DFT results

crystal	symmetry	theory	result
Gd2Cu2O2TeS	P4mm, No. 99	r²SCAN	energy above the ground-state hull 76 meV per atom; cohesive energy 5.43 eV/atom; density 7.64 g/cm³; formation energy per atom including spin-orbit coupling -2.087 eV/atom
ordered ZnTe0.2Se0.8	I-4m2, No. 119	r²SCAN	energy above the ground-state hull 15 meV per atom; cohesive energy 2.75 eV/atom; density 5.37 g/cm³; formation energy per atom including spin-orbit coupling -0.776 eV/atom
GeNb3(PO4)6	R3	r²SCAN	energy above the ground-state hull 1 meV per atom; cohesive energy 5.78 eV/atom; density 3.28 g/cm³
TlUCl4	C2/c, No. 15	r2SCAN+U	energy above the ground-state hull 99 meV per atom; density 5.23 g/cm³
AcPdScSe3	P2_1/m, No. 11	r²SCAN	energy above the ground-state hull 72 meV per atom; cohesive energy 4.98 eV/atom; density 7.20 g/cm³; formation energy per atom including spin-orbit coupling -1.766 eV/atom
Cm4Se7S	P1	r²SCAN	energy above the ground-state hull 8 meV per atom; cohesive energy 4.75 eV/atom; density 9.09 g/cm³; M_tot 0.00 μB per formula unit; formation energy per atom including spin-orbit coupling -1.743 eV/atom
Cs5S2F	C2/c	r2SCAN+rVV10	energy above the ground-state hull 11 meV per atom; cohesive energy 3.04 eV/atom; density 4.24 g/cm³
Rb2AuI	R-3m, No. 166	r2SCAN+rVV10	energy above the ground-state hull 63 meV per atom; cohesive energy 2.65 eV/atom; density 4.62 g/cm³; formation energy per atom including spin-orbit coupling -0.881 eV/atom